{"formula": "Ti5TaFe6", "sg": "Cmmm", "xc": "DFT (r2SCAN)", "elastic modulus c11 [GPa]": 254, "elastic modulus c12 [GPa]": 85.2, "elastic modulus c13 [GPa]": 75.8, "elastic modulus c22 [GPa]": 254, "elastic modulus c23 [GPa]": 76.3, "elastic modulus c33 [GPa]": 269}
{"formula": "Mg5Ga2Bi", "sg": "I4/mcm", "xc": "DFT (r2SCAN)", "elastic modulus c11 [GPa]": 60.4, "elastic modulus c13 [GPa]": 24.3, "elastic modulus c33 [GPa]": 32.5, "elastic modulus c44 [GPa]": 5.2, "elastic modulus c66 [GPa]": 11.9}
{"formula": "CuTaO3F", "sg": "P-1", "xc": "DFT (r2SCAN)", "elastic modulus c24 [GPa]": 17.4, "elastic modulus c25 [GPa]": -1.8, "elastic modulus c26 [GPa]": -61.1, "elastic modulus c34 [GPa]": 44.2, "elastic modulus c35 [GPa]": 31.5, "elastic modulus c36 [GPa]": -24.3}
{"formula": "LaYRh4Si4", "sg": "P4/mmm", "xc": "DFT (r2SCAN)", "elastic modulus c11 [GPa]": 255, "elastic modulus c12 [GPa]": 119, "elastic modulus c13 [GPa]": 92.0, "elastic modulus c33 [GPa]": 184, "elastic modulus c44 [GPa]": 98.4, "elastic modulus c66 [GPa]": 128}
{"formula": "La2MnAlS6", "sg": "P21/c", "xc": "DFT (r2SCAN)", "elastic modulus c11 [GPa]": 94.2, "elastic modulus c12 [GPa]": 48.9, "elastic modulus c13 [GPa]": 58.8, "elastic modulus c22 [GPa]": 92.7, "elastic modulus c23 [GPa]": 53.0, "elastic modulus c33 [GPa]": 143}
{"formula": "Cu2GaCrO4", "sg": "P-3m1", "xc": "r2SCAN+U", "elastic modulus c11 [GPa]": 250, "elastic modulus c12 [GPa]": 86.7, "elastic modulus c13 [GPa]": 121, "elastic modulus c33 [GPa]": 505, "elastic modulus c44 [GPa]": 32.3, "elastic modulus c14 [GPa]": 3.3}
{"formula": "La2MnIn8", "sg": "P4/mmm", "xc": "DFT (r2SCAN)", "elastic modulus c11 [GPa]": 94.1, "elastic modulus c12 [GPa]": 24.0, "elastic modulus c13 [GPa]": 37.9, "elastic modulus c33 [GPa]": 98.0, "elastic modulus c44 [GPa]": 32.6, "elastic modulus c66 [GPa]": 30.3}
{"formula": "ScMoRh6", "sg": "P4/mmm", "xc": "DFT (r2SCAN)", "elastic modulus c11 [GPa]": 444, "elastic modulus c12 [GPa]": 101, "elastic modulus c13 [GPa]": 180, "elastic modulus c33 [GPa]": 399, "elastic modulus c44 [GPa]": 184, "elastic modulus c66 [GPa]": 101}
{"formula": "Sc2Mg3In", "sg": "Fmmm", "xc": "DFT (r2SCAN)", "elastic modulus c44 [GPa]": 43.1, "elastic modulus c55 [GPa]": 32.6, "elastic modulus c66 [GPa]": 31.8}
{"formula": "Bi2ZnF12", "sg": "P-1", "xc": "r2SCAN+rVV10", "elastic modulus c24 [GPa]": 2.1, "elastic modulus c25 [GPa]": -1.9, "elastic modulus c26 [GPa]": -1.0, "elastic modulus c34 [GPa]": 1.0, "elastic modulus c35 [GPa]": 1.8, "elastic modulus c36 [GPa]": -1.7}
{"formula": "Cu2CdSiSe2S2", "sg": "C2", "xc": "DFT (r2SCAN)", "elastic modulus c44 [GPa]": 39.6, "elastic modulus c55 [GPa]": 24.7, "elastic modulus c66 [GPa]": 39.8, "elastic modulus c15 [GPa]": -12.6, "elastic modulus c25 [GPa]": -1.2, "elastic modulus c35 [GPa]": 6.8}
{"formula": "CaS2O6", "sg": "R3", "xc": "r2SCAN+rVV10", "elastic modulus c11 [GPa]": 39.9, "elastic modulus c12 [GPa]": 20.1, "elastic modulus c13 [GPa]": -1.6, "elastic modulus c33 [GPa]": 20.8, "elastic modulus c44 [GPa]": 2.2, "elastic modulus c14 [GPa]": -1.5}
{"formula": "LaAgOTe", "sg": "P4/nmm", "xc": "DFT (r2SCAN)", "elastic modulus c11 [GPa]": 130, "elastic modulus c12 [GPa]": 48.5, "elastic modulus c13 [GPa]": 46.6, "elastic modulus c33 [GPa]": 80.9, "elastic modulus c44 [GPa]": 30.4, "elastic modulus c66 [GPa]": 41.1}
{"formula": "Zn2GaAl3", "sg": "C2/m", "xc": "DFT (r2SCAN)", "elastic modulus c11 [GPa]": 117, "elastic modulus c12 [GPa]": 73.2, "elastic modulus c13 [GPa]": 64.2, "elastic modulus c22 [GPa]": 114, "elastic modulus c23 [GPa]": 70.9, "elastic modulus c33 [GPa]": 113}
{"formula": "Sc5CrRu6", "sg": "Immm", "xc": "DFT (r2SCAN)", "elastic modulus c44 [GPa]": 58.3, "elastic modulus c55 [GPa]": 93.4, "elastic modulus c66 [GPa]": 59.4}
{"formula": "BaAgBi", "sg": "P63/mmc", "xc": "r2SCAN+rVV10", "elastic modulus c11 [GPa]": 95.5, "elastic modulus c12 [GPa]": 34.0, "elastic modulus c13 [GPa]": 21.0, "elastic modulus c33 [GPa]": 48.4, "elastic modulus c44 [GPa]": 24.5}
{"formula": "C12H11CuIN3S2", "sg": "P-1", "xc": "r2SCAN+rVV10", "elastic modulus c24 [GPa]": -2.6, "elastic modulus c25 [GPa]": -2.7, "elastic modulus c26 [GPa]": 0.6, "elastic modulus c34 [GPa]": -2.9, "elastic modulus c35 [GPa]": -2.0, "elastic modulus c36 [GPa]": 1.3}
{"formula": "Ti5Si3", "sg": "I4/mcm", "xc": "DFT (r2SCAN)", "elastic modulus c11 [GPa]": 310, "elastic modulus c12 [GPa]": 56.9, "elastic modulus c13 [GPa]": 91.1, "elastic modulus c33 [GPa]": 193, "elastic modulus c44 [GPa]": 90.1, "elastic modulus c66 [GPa]": 103}
{"formula": "U2Co3Si", "sg": "P63/mmc", "xc": "DFT (r2SCAN)", "elastic modulus c11 [GPa]": 299, "elastic modulus c12 [GPa]": 99.1, "elastic modulus c13 [GPa]": 124, "elastic modulus c33 [GPa]": 396, "elastic modulus c44 [GPa]": 61.8}
{"formula": "Hf2Ga", "sg": "I4/mcm", "xc": "DFT (r2SCAN)", "elastic modulus c11 [GPa]": 191, "elastic modulus c12 [GPa]": 82.5, "elastic modulus c13 [GPa]": 91.5, "elastic modulus c33 [GPa]": 214, "elastic modulus c44 [GPa]": 95.8, "elastic modulus c66 [GPa]": 64.7}
{"formula": "CaV3O5", "sg": "P21/m", "xc": "r2SCAN+U", "elastic modulus c46 [GPa]": -4.6}
{"formula": "Zn3In2O6", "sg": "P1", "xc": "DFT (r2SCAN)", "elastic modulus c24 [GPa]": 0.4, "elastic modulus c25 [GPa]": -4.3, "elastic modulus c26 [GPa]": 0.4, "elastic modulus c34 [GPa]": 1.0, "elastic modulus c35 [GPa]": -2.2, "elastic modulus c36 [GPa]": -1.2}
{"formula": "Pd2Ag3Au6", "sg": "C2/m", "xc": "DFT (r2SCAN)", "elastic modulus c44 [GPa]": 42.6, "elastic modulus c55 [GPa]": 33.1, "elastic modulus c66 [GPa]": 23.2, "elastic modulus c15 [GPa]": 5.2, "elastic modulus c25 [GPa]": 9.8, "elastic modulus c35 [GPa]": -15.9}
{"formula": "LiErSn", "sg": "P63mc", "xc": "DFT (r2SCAN)", "elastic modulus c11 [GPa]": 122, "elastic modulus c12 [GPa]": 26.8, "elastic modulus c13 [GPa]": 32.6, "elastic modulus c33 [GPa]": 104, "elastic modulus c44 [GPa]": 54.0}